Calculated properties

crystal; symmetry; method; volume per atom [Å³/atom]
La2MgNiO6; P21/c; DFT-PBE; 11.8